Simulation summary

According to r2SCAN shifted to the HSE06 gap, In1 N4 Ta1 Zn2 in Pmn2$_1$ has a direct absorption onset at α = 1 μm⁻¹ of 3.69 eV, a computed blueshift of the absorption onset from the bandgap of 0.74 eV, a direct absorption onset at α = 10 μm⁻¹ of 4.13 eV, an α$_{direct}$ at λ = 589 nm of 0.00 per μm and a η$_{max}$ of an ideal 0.5 μm thick solar cell (direct transitions only) of 0.5 %. At the r2SCAN shifted to the HSE06 gap level, henmilite Ca2Cu[B(OH)4]2(OH)4 in P-1 shows a direct absorption onset at α = 1 μm⁻¹ of 5.53 eV, a computed blueshift of the absorption onset from the bandgap of 1.40 eV, a direct absorption onset at α = 10 μm⁻¹ of 6.18 eV, an α$_{direct}$ at λ = 589 nm of 0.00 per μm and a η$_{max}$ of an ideal 0.5 μm thick solar cell (direct transitions only) of 0.0 %. According to r2SCAN shifted to the HSE06 gap, Al2 Mn1 S2 Se2 in C2 has a direct absorption onset at α = 1 μm⁻¹ of 3.76 eV, a computed blueshift of the absorption onset from the bandgap of 0.21 eV, a direct absorption onset at α = 10 μm⁻¹ of 4.19 eV, an α$_{direct}$ at λ = 589 nm of 0.00 per μm and a η$_{max}$ of an ideal 0.5 μm thick solar cell (direct transitions only) of 0.4 %. At the r2SCAN+U shifted to the HSE06 gap level, As1 C1 Cs2 Mn1 O7 in P2$_1$/m shows a direct absorption onset at α = 1 μm⁻¹ of 3.62 eV, a computed blueshift of the absorption onset from the bandgap of 0.10 eV, a direct absorption onset at α = 10 μm⁻¹ of 4.01 eV, an α$_{direct}$ at λ = 589 nm of 0.00 per μm and a η$_{max}$ of an ideal 0.5 μm thick solar cell (direct transitions only) of 0.8 %. According to r2SCAN shifted to the HSE06 gap, Cd1 Ge1 Hf1 O5 in C2/c has a direct absorption onset at α = 1 μm⁻¹ of 4.33 eV, a computed blueshift of the absorption onset from the bandgap of 0.13 eV, a direct absorption onset at α = 10 μm⁻¹ of 5.56 eV, an α$_{direct}$ at λ = 589 nm of 0.00 per μm and a η$_{max}$ of an ideal 0.5 μm thick solar cell (direct transitions only) of 0.0 %. According to r2SCAN+rVV10 shifted to the HSE06 gap, C$_{13}$H$_{13}$ClN$_2$OS in P$\bar{1}$ has a direct absorption onset at α = 1 μm⁻¹ of 3.56 eV, a computed blueshift of the absorption onset from the bandgap of 0.08 eV, a direct absorption onset at α = 10 μm⁻¹ of 3.57 eV, an α$_{direct}$ at λ = 589 nm of 0.00 per μm and a η$_{max}$ of an ideal 0.5 μm thick solar cell (direct transitions only) of 1.0 %. At the r2SCAN+rVV10 shifted to the HSE06 gap level, Cs3 O6 Rb1 Se2 in P$\bar{3}$m1 shows a direct absorption onset at α = 1 μm⁻¹ of 5.65 eV, a computed blueshift of the absorption onset from the bandgap of 0.11 eV, a direct absorption onset at α = 10 μm⁻¹ of 5.71 eV, an α$_{direct}$ at λ = 589 nm of 0.00 per μm and a η$_{max}$ of an ideal 0.5 μm thick solar cell (direct transitions only) of 0.0 %. According to r2SCAN shifted to the HSE06 gap, Cd1 Cl1 K4 O15 V5 in P4 has a direct absorption onset at α = 1 μm⁻¹ of 3.62 eV, a computed blueshift of the absorption onset from the bandgap of 0.08 eV, a direct absorption onset at α = 10 μm⁻¹ of 4.05 eV, an α$_{direct}$ at λ = 589 nm of 0.00 per μm and a η$_{max}$ of an ideal 0.5 μm thick solar cell (direct transitions only) of 0.8 %. At the r2SCAN shifted to the HSE06 gap level, Na2Y2B2TeO10 in P21/c shows a direct absorption onset at α = 1 μm⁻¹ of 5.46 eV, a computed blueshift of the absorption onset from the bandgap of 0.42 eV, a direct absorption onset at α = 10 μm⁻¹ of 5.91 eV, an α$_{direct}$ at λ = 589 nm of 0.00 per μm and a η$_{max}$ of an ideal 0.5 μm thick solar cell (direct transitions only) of 0.0 %. At the r2SCAN shifted to the HSE06 gap level, ordered Sc$_{0.125}$Al$_{0.875}$N in Cm shows a direct absorption onset at α = 1 μm⁻¹ of 5.42 eV, a computed blueshift of the absorption onset from the bandgap of 0.07 eV, a direct absorption onset at α = 10 μm⁻¹ of 5.96 eV, an α$_{direct}$ at λ = 589 nm of 0.00 per μm and a η$_{max}$ of an ideal 0.5 μm thick solar cell (direct transitions only) of 0.0 %. According to r2SCAN shifted to the HSE06 gap, sodium sulfocyanate in Pnma has a direct absorption onset at α = 1 μm⁻¹ of 5.68 eV, a computed blueshift of the absorption onset from the bandgap of 0.33 eV, a direct absorption onset at α = 10 μm⁻¹ of 6.04 eV, an α$_{direct}$ at λ = 589 nm of 0.00 per μm and a η$_{max}$ of an ideal 0.5 μm thick solar cell (direct transitions only) of 0.0 %. According to r2SCAN shifted to the HSE06 gap + spin-orbit coupling, Br4 Pb1 Tl2 in Pbam has a direct absorption onset at α = 1 μm⁻¹ of 3.06 eV, a computed blueshift of the absorption onset from the bandgap of 0.18 eV, a direct absorption onset at α = 10 μm⁻¹ of 3.47 eV, an α$_{direct}$ at λ = 589 nm of 0.00 per μm and a η$_{max}$ of an ideal 0.5 μm thick solar cell (direct transitions only) of 4.1 %. At the r2SCAN+U shifted to the HSE06 gap level, CaInUCl6 in P-31c shows a direct absorption onset at α = 1 μm⁻¹ of 3.09 eV, a computed blueshift of the absorption onset from the bandgap of 0.03 eV, a direct absorption onset at α = 10 μm⁻¹ of 3.64 eV, an α$_{direct}$ at λ = 589 nm of 0.00 per μm and a η$_{max}$ of an ideal 0.5 μm thick solar cell (direct transitions only) of 3.6 %. At the r2SCAN+rVV10 shifted to the HSE06 gap level, C$_4$H$_{10}$CdCl$_4$F$_6$N$_2$ in C2/c shows a direct absorption onset at α = 1 μm⁻¹ of 5.60 eV, a computed blueshift of the absorption onset from the bandgap of 0.43 eV, a direct absorption onset at α = 10 μm⁻¹ of 5.87 eV, an α$_{direct}$ at λ = 589 nm of 0.00 per μm and a η$_{max}$ of an ideal 0.5 μm thick solar cell (direct transitions only) of 0.0 %. At the r2SCAN shifted to the HSE06 gap level, brannerite-type magnesium metavanadate shows a direct absorption onset at α = 1 μm⁻¹ of 4.17 eV, a computed blueshift of the absorption onset from the bandgap of 0.02 eV, a direct absorption onset at α = 10 μm⁻¹ of 4.38 eV, an α$_{direct}$ at λ = 589 nm of 0.00 per μm and a η$_{max}$ of an ideal 0.5 μm thick solar cell (direct transitions only) of 0.0 %. At the r2SCAN shifted to the HSE06 gap level, calcium monoaluminate in P2$_1$/m shows a direct absorption onset at α = 1 μm⁻¹ of 6.99 eV, a computed blueshift of the absorption onset from the bandgap of 0.11 eV, a direct absorption onset at α = 10 μm⁻¹ of 7.44 eV, an α$_{direct}$ at λ = 589 nm of 0.00 per μm and a η$_{max}$ of an ideal 0.5 μm thick solar cell (direct transitions only) of 0.0 %. At the r2SCAN+rVV10 shifted to the HSE06 gap level, CH8BeF4LiNO in P21/c shows a direct absorption onset at α = 1 μm⁻¹ of 8.41 eV, a computed blueshift of the absorption onset from the bandgap of 0.39 eV, a direct absorption onset at α = 10 μm⁻¹ of 9.87 eV, an α$_{direct}$ at λ = 589 nm of 0.00 per μm and a η$_{max}$ of an ideal 0.5 μm thick solar cell (direct transitions only) of 0.0 %. At the r2SCAN+rVV10 shifted to the HSE06 gap level, C$_3$H$_8$ClNO$_2$ in P2$_1$/c shows a direct absorption onset at α = 1 μm⁻¹ of 6.13 eV, a computed blueshift of the absorption onset from the bandgap of 0.19 eV, a direct absorption onset at α = 10 μm⁻¹ of 6.32 eV, an α$_{direct}$ at λ = 589 nm of 0.00 per μm and a η$_{max}$ of an ideal 0.5 μm thick solar cell (direct transitions only) of 0.0 %. At the r2SCAN+rVV10 shifted to the HSE06 gap level, Ba2 H6 O6 Pb1 in R$\bar{3}$ shows a direct absorption onset at α = 1 μm⁻¹ of 4.50 eV, a computed blueshift of the absorption onset from the bandgap of 0.52 eV, a direct absorption onset at α = 10 μm⁻¹ of 4.53 eV, an α$_{direct}$ at λ = 589 nm of 0.00 per μm and a η$_{max}$ of an ideal 0.5 μm thick solar cell (direct transitions only) of 0.0 %. According to r2SCAN shifted to the HSE06 gap, Ba1 F5 Sc1 in Immm has a direct absorption onset at α = 1 μm⁻¹ of 9.24 eV, a computed blueshift of the absorption onset from the bandgap of 0.33 eV, a direct absorption onset at α = 10 μm⁻¹ of 9.38 eV, an α$_{direct}$ at λ = 589 nm of 0.00 per μm and a η$_{max}$ of an ideal 0.5 μm thick solar cell (direct transitions only) of 0.0 %. According to r2SCAN+rVV10 shifted to the HSE06 gap, Pb2TmPaS6 in R3 (remark: 4f levels left out) has a direct absorption onset at α = 1 μm⁻¹ of 2.91 eV, a computed blueshift of the absorption onset from the bandgap of 0.30 eV, a direct absorption onset at α = 10 μm⁻¹ of 3.13 eV, an α$_{direct}$ at λ = 589 nm of 0.00 per μm and a η$_{max}$ of an ideal 0.5 μm thick solar cell (direct transitions only) of 5.1 %. According to r2SCAN+rVV10 shifted to the HSE06 gap, C$_{16}$H$_{32}$N$_2$O$_9$ in C2 has a direct absorption onset at α = 1 μm⁻¹ of 6.76 eV, a computed blueshift of the absorption onset from the bandgap of 0.13 eV, a direct absorption onset at α = 10 μm⁻¹ of 8.20 eV, an α$_{direct}$ at λ = 589 nm of 0.00 per μm and a η$_{max}$ of an ideal 0.5 μm thick solar cell (direct transitions only) of 0.0 %. At the r2SCAN+U shifted to the HSE06 gap level, Cl6 Li2 Mn1 Zn1 in R3 shows a direct absorption onset at α = 1 μm⁻¹ of 5.20 eV, a computed blueshift of the absorption onset from the bandgap of 0.25 eV, a direct absorption onset at α = 10 μm⁻¹ of 5.87 eV, an α$_{direct}$ at λ = 589 nm of 0.00 per μm and a η$_{max}$ of an ideal 0.5 μm thick solar cell (direct transitions only) of 0.0 %. At the r2SCAN shifted to the HSE06 gap level, La1 Na1 Nb4 O12 in I4/mmm shows a direct absorption onset at α = 1 μm⁻¹ of 3.55 eV, a computed blueshift of the absorption onset from the bandgap of 0.72 eV, a direct absorption onset at α = 10 μm⁻¹ of 4.26 eV, an α$_{direct}$ at λ = 589 nm of 0.00 per μm and a η$_{max}$ of an ideal 0.5 μm thick solar cell (direct transitions only) of 1.1 %.